Simulation summary

When Al$_{2}$SrSi$_{2}$O$_{8}$ (C2/c, No. 15) is calculated with r2SCAN, the unit cell volume (Z = 8) is 1408 Å³.

We ran r2SCAN on CaYAlO4 (P4/nmm) and found that its unit cell volume is 157.8 Å³, its number of formula units Z is 2 and its volume per atom is 11.27 Å³.

We ran r2SCAN on Ni$_{2}$Ti$_{4}$O (R3m, No. 160) and found that its cell volume V (hexagonal axes, 84 atoms) is 1082 Å³.

We ran r2SCAN on AlZr$_{2}$N (Cmcm, No. 63) and found that its unit cell volume is 254.2 Å³, its number of atoms in the cell is 16 and its volume per atom is 15.89 Å³.